Simulation summary

molybdenum disulfide (0001) [P63/mmc]/indium phosphide (111)B [F-43m] heterojunction by r²SCAN+rVV10 with HSE06 band edges → valence-band offset (MoS2 minus InP) 0.580 eV, conduction-band offset (MoS2 minus InP) 0.644 eV
lead iodide (0001) [P63mc] [4H polytype]/tungsten disulfide (0001) [P63/mmc] heterojunction by r²SCAN+rVV10 with HSE06 band edges → valence-band offset (PbI2 minus WS2) -1.08 eV, conduction-band offset (PbI2 minus WS2) -0.387 eV
lanthanum scandate (100) [Pnma]/magnesium germanide (110) [Fm-3m] heterojunction by r²SCAN+rVV10 with HSE06 band edges → valence-band offset (LaScO3 minus Mg2Ge) -4.35 eV, conduction-band offset (LaScO3 minus Mg2Ge) 1.07 eV
AlGaAs2 (001) [P-4m2] [zincblende (100)]/zinc chromite (100) [Fd-3m] heterojunction by r²SCAN+rVV10 with HSE06 band edges → valence-band offset (AlGaAs2 minus ZnCr2O4) 1.46 eV, conduction-band offset (AlGaAs2 minus ZnCr2O4) -1.05 eV
Si3Ge (112) [P-4m2] [diamond structure (110)]/copper gallium diselenide (110) [I-42d] heterojunction by r²SCAN+rVV10 (remark: not checked against measurements) → valence-band offset (Si3Ge minus CuGaSe2) 0.13 eV, conduction-band offset (Si3Ge minus CuGaSe2) 0.01 eV
silver indium sulfide (110) [I-42d]/aluminum arsenide (110) [F-43m] heterojunction by r²SCAN+rVV10 with dielectric-dependent hybrid r²SCAN band edges (remark: not checked against measurements) → valence-band offset (AgInS2 minus AlAs) -0.62 eV, conduction-band offset (AgInS2 minus AlAs) -1.10 eV
cadmium selenide (110) [F-43m]/gadolinium aluminate (001) [Pnma] heterojunction by r²SCAN+rVV10 with HSE06 band edges (remark: 4f levels left out) → valence-band offset (CdSe minus GdAlO3) 1.99 eV, conduction-band offset (CdSe minus GdAlO3) -3.46 eV
magnesium stannide (110) [Fm-3m]/potassium bromide (110) [Fm-3m] heterojunction, lattice match 2 by r²SCAN+rVV10 with HSE06 band edges → valence-band offset (Mg2Sn minus KBr) 4.75 eV, conduction-band offset (Mg2Sn minus KBr) -0.729 eV
zinc oxide (11-20) [P63mc]/RbAgO (101) [I4/mmm] heterojunction by r²SCAN+rVV10 with HSE06 band edges → valence-band offset (ZnO minus RbAgO) -1.55 eV, conduction-band offset (ZnO minus RbAgO) -1.91 eV
P-3m1 CaZn2As2(0001) on R-3m SrCN2(01-12) by r²SCAN+rVV10 with HSE06 band edges → valence-band offset (CaZn2As2 minus SrCN2) 2.50 eV, conduction-band offset (CaZn2As2 minus SrCN2) -0.695 eV
lead iodide (0001) [P63mc] [4H polytype]/BaMg2Sb2 (0001) [P-3m1] heterojunction by r²SCAN+rVV10 with HSE06 band edges → valence-band offset (PbI2 minus BaMg2Sb2) -2.52 eV, conduction-band offset (PbI2 minus BaMg2Sb2) -1.49 eV
P2/c ZnWO4(110) on Cmcm MgTi2O5(001) by r²SCAN+rVV10 with HSE06 band edges → valence-band offset (ZnWO4 minus MgTi2O5) 0.287 eV, conduction-band offset (ZnWO4 minus MgTi2O5) 0.185 eV
Ba2ZrO4 (001) [I4/mmm]/Ca4Sb2O (001) [I4/mmm] heterojunction by r²SCAN+rVV10 with HSE06 band edges → valence-band offset (Ba2ZrO4 minus Ca4Sb2O) -3.38 eV, conduction-band offset (Ba2ZrO4 minus Ca4Sb2O) -0.130 eV
tellurium (10-10) [P3121]/lanthanum oxyselenide (0001) [P-3m1] heterojunction by r²SCAN+rVV10 with HSE06 band edges → valence-band offset (Te minus La2O2Se) 0.412 eV, conduction-band offset (Te minus La2O2Se) -2.44 eV
P-3m1 SnS2(0001) on R-3 BaSnF6(11-20) by r²SCAN+rVV10 with HSE06 band edges → valence-band offset (SnS2 minus BaSnF6) 3.83 eV, conduction-band offset (SnS2 minus BaSnF6) -1.64 eV
CaNb2O4 (100) [Pbcm]/barium zirconate (100) [Pm-3m] heterojunction by r²SCAN+rVV10 with HSE06 band edges → valence-band offset (CaNb2O4 minus BaZrO3) 3.48 eV, conduction-band offset (CaNb2O4 minus BaZrO3) 0.890 eV
germanium dioxide (110) [P42/mnm]/barium titanate (11-20) [R3m] heterojunction by r²SCAN+rVV10 with HSE06 band edges → valence-band offset (GeO2 minus BaTiO3) -0.64 eV, conduction-band offset (GeO2 minus BaTiO3) -0.56 eV
lithium selenide (110) [Fm-3m]/InGa3N4 (010) [Cm] [wurtzite (11-20)] heterojunction by r²SCAN+rVV10 with HSE06 band edges → valence-band offset (Li2Se minus InGa3N4) -0.26 eV, conduction-band offset (Li2Se minus InGa3N4) 1.23 eV
Fm-3m MgO(100) on P42/mnm TiO2(100) by r²SCAN+rVV10 with dielectric-dependent hybrid r²SCAN band edges (remark: this method missed its lab check) → valence-band offset (MgO minus TiO2) -1.66 eV, conduction-band offset (MgO minus TiO2) 3.70 eV
potassium bromide (100) [Fm-3m]/Ba2NF (10-14) [R-3m] heterojunction by r²SCAN+rVV10 with HSE06 band edges → valence-band offset (KBr minus Ba2NF) -3.98 eV, conduction-band offset (KBr minus Ba2NF) -0.302 eV
lithium bromide (110) [Fm-3m]/copper tantalum sulfide (110) [P-43m] heterojunction, lattice match 2 by r²SCAN+rVV10 with HSE06 band edges → valence-band offset (LiBr minus Cu3TaS4) -1.94 eV, conduction-band offset (LiBr minus Cu3TaS4) 1.35 eV
cadmium fluoride (111) [Fm-3m]/silver aluminum sulfide (110) [I-42d] heterojunction by r²SCAN+rVV10 with HSE06 band edges → valence-band offset (CdF2 minus AgAlS2) -3.51 eV, conduction-band offset (CdF2 minus AgAlS2) -1.47 eV
ScAlN2 (110) [Pmc21] [wurtzite (10-10)]/silver indium selenide (110) [I-42d] heterojunction by r²SCAN+rVV10 with HSE06 band edges → valence-band offset (ScAlN2 minus AgInSe2) -0.80 eV, conduction-band offset (ScAlN2 minus AgInSe2) 2.52 eV
cesium hexachloroplatinate (110) [Fm-3m]/antimony selenide (100) [Pnma] heterojunction by r²SCAN+rVV10 with HSE06 band edges → valence-band offset (Cs2PtCl6 minus Sb2Se3) -2.25 eV, conduction-band offset (Cs2PtCl6 minus Sb2Se3) -0.44 eV
I4/mmm BaO2(110) on I-42d CuBS2(110) by r²SCAN+rVV10 with HSE06 band edges → valence-band offset (BaO2 minus CuBS2) 0.127 eV, conduction-band offset (BaO2 minus CuBS2) 1.25 eV
tin selenide (100) [Pnma]/zirconia (111) [Fm-3m] heterojunction by r²SCAN+rVV10 with HSE06 band edges → valence-band offset (SnSe minus ZrO2) 2.95 eV, conduction-band offset (SnSe minus ZrO2) -1.06 eV
barium antimonate (10-11) [P-31m]/cadmium telluride (110) [F-43m] heterojunction by r²SCAN+rVV10 with HSE06 band edges → valence-band offset (BaSb2O6 minus CdTe) -2.96 eV, conduction-band offset (BaSb2O6 minus CdTe) 0.611 eV
lanthanum oxyorthosilicate (100) [P21/c]/tin dioxide (110) [P42/mnm] heterojunction, lattice match 2 by r²SCAN+rVV10 with HSE06 band edges → valence-band offset (La2SiO5 minus SnO2) 0.680 eV, conduction-band offset (La2SiO5 minus SnO2) 4.07 eV
gallium selenide (0001) [P-6m2]/zinc sulfide (10-10) [P63mc] [4H polytype] heterojunction, lattice match 3 by r²SCAN+rVV10 with HSE06 band edges → valence-band offset (GaSe minus ZnS) 0.804 eV, conduction-band offset (GaSe minus ZnS) -0.857 eV
P213 FeSi(110) on Fm-3m Mg2Ge(110) by r²SCAN+rVV10 with HSE06 band edges → valence-band offset (FeSi minus Mg2Ge) -0.21 eV, conduction-band offset (FeSi minus Mg2Ge) 0.82 eV
InGaP2 (112) [P-4m2] [zincblende (110)]/copper gallium diselenide (110) [I-42d] heterojunction, lattice match 2 by r²SCAN+rVV10 with HSE06 band edges → valence-band offset (InGaP2 minus CuGaSe2) -0.0562 eV, conduction-band offset (InGaP2 minus CuGaSe2) 0.361 eV
indium nitride (10-10) [P63mc]/calcium hexafluoroplatinate (01-12) [R-3] heterojunction by r²SCAN+rVV10 with HSE06 band edges → valence-band offset (InN minus CaPtF6) 2.42 eV, conduction-band offset (InN minus CaPtF6) -1.55 eV